Calculated properties

r2SCAN meta-GGA predicts that CaLaRh4Ge4 (space group P4/mmm) (remark: metallic, and in good metals electrons carry most of the heat) has a bulk over shear modulus of 1.84, a longitudinal sound speed of 5.08 km/s, a transverse sound speed of 2.85 km/s, a mean sound speed of 3.17 km/s, a Debye temperature of 359 K and a minimum lattice thermal conductivity of 0.86 W/(m K).
r2SCAN meta-GGA predicts that CaYZn4 (space group Immm) (remark: metallic, and in good metals electrons carry most of the heat) has a bulk over shear modulus of 1.66, a longitudinal sound speed of 4.56 km/s, a transverse sound speed of 2.63 km/s, a mean sound speed of 2.92 km/s, a Debye temperature of 318 K and a minimum lattice thermal conductivity of 0.73 W/(m K).
r2SCAN meta-GGA gives Lu2Ni3Si5 (space group Ibam, orthorhombic) (remark: metallic, and in good metals electrons carry most of the heat) a bulk over shear modulus of 1.92, a longitudinal sound speed of 5.73 km/s, a transverse sound speed of 3.18 km/s, a mean sound speed of 3.54 km/s, a Debye temperature of 434 K and a minimum lattice thermal conductivity of 1.1 W/(m K).
r2SCAN meta-GGA predicts that Zr6C2N (space group P42/mnm) (remark: metallic, and in good metals electrons carry most of the heat) has a bulk over shear modulus of 1.78, a longitudinal sound speed of 6.76 km/s, a transverse sound speed of 3.83 km/s, a mean sound speed of 4.26 km/s, a Debye temperature of 495 K and a minimum lattice thermal conductivity of 1.2 W/(m K).
r2SCAN meta-GGA predicts that PdPt2Cu3 (space group P4/mmm, tetragonal) (remark: metallic, and in good metals electrons carry most of the heat) has a bulk over shear modulus of 3.36, a longitudinal sound speed of 4.43 km/s, a transverse sound speed of 2.05 km/s, a mean sound speed of 2.30 km/s, a Debye temperature of 289 K and a minimum lattice thermal conductivity of 0.84 W/(m K).
r2SCAN meta-GGA predicts that Tl4UO5 (space group I4/m, tetragonal) has a bulk over shear modulus of 2.07, a longitudinal sound speed of 2.66 km/s, a transverse sound speed of 1.44 km/s, a mean sound speed of 1.61 km/s, a Debye temperature of 177 K and a minimum lattice thermal conductivity of 0.42 W/(m K).
r2SCAN+rVV10 gives TlTe (space group I4/mcm) (remark: metallic, and in good metals electrons carry most of the heat) a bulk over shear modulus of 2.17, a longitudinal sound speed of 2.51 km/s, a transverse sound speed of 1.34 km/s, a mean sound speed of 1.50 km/s, a Debye temperature of 140 K and a minimum lattice thermal conductivity of 0.28 W/(m K).
r2SCAN meta-GGA predicts that HfCoNiSi2 (space group I-4m2, tetragonal) (remark: metallic, and in good metals electrons carry most of the heat) has a bulk over shear modulus of 1.84, a longitudinal sound speed of 6.07 km/s, a transverse sound speed of 3.41 km/s, a mean sound speed of 3.79 km/s, a Debye temperature of 476 K and a minimum lattice thermal conductivity of 1.3 W/(m K).
r2SCAN meta-GGA gives ZrPt6Zn (space group P4/mmm, tetragonal) (remark: metallic, and in good metals electrons carry most of the heat) a bulk over shear modulus of 2.69, a longitudinal sound speed of 4.46 km/s, a transverse sound speed of 2.23 km/s, a mean sound speed of 2.50 km/s, a Debye temperature of 298 K and a minimum lattice thermal conductivity of 0.80 W/(m K).
r2SCAN meta-GGA gives BiSc2WO8 (space group Cmmm, orthorhombic) (remark: metallic, and in good metals electrons carry most of the heat) a bulk over shear modulus of 2.14, a longitudinal sound speed of 6.49 km/s, a transverse sound speed of 3.48 km/s, a mean sound speed of 3.89 km/s, a Debye temperature of 499 K and a minimum lattice thermal conductivity of 1.4 W/(m K).
r2SCAN meta-GGA predicts that Y2RuAu (space group Fm-3m, cubic) (remark: metallic, and in good metals electrons carry most of the heat) has a bulk over shear modulus of 3.07, a longitudinal sound speed of 4.08 km/s, a transverse sound speed of 1.95 km/s, a mean sound speed of 2.19 km/s, a Debye temperature of 235 K and a minimum lattice thermal conductivity of 0.58 W/(m K).
r2SCAN meta-GGA gives CaMgZn4 (space group F-43m, cubic) (remark: metallic, and in good metals electrons carry most of the heat) a bulk over shear modulus of 2.89, a longitudinal sound speed of 4.22 km/s, a transverse sound speed of 2.05 km/s, a mean sound speed of 2.31 km/s, a Debye temperature of 263 K and a minimum lattice thermal conductivity of 0.68 W/(m K).